At the DFT-PBEsol level, RbAuH4 (I4/mcm) shows a volumetric mass density of 4.82 g/cm³.
At the r²SCAN+U level, CsCoCl4 (C2/c) shows a volumetric mass density of 3.21 g/cm³ and a ΔE vs. competing phases of 108 meV/atom.
According to r²SCAN+rVV10, KBaBiCl6 (Pc) has a volumetric mass density of 3.44 g/cm³, a ΔE vs. competing phases of 85 meV/atom and an atomization energy per atom of 3.53 eV per atom.
According to DFT-PBE, Ba3Ca2LaSi3 (Pmmn) has a volumetric mass density of 3.85 g/cm³, an atomization energy per atom of 3.45 eV per atom and a total DOS at the Fermi energy of 0.64 per eV per atom.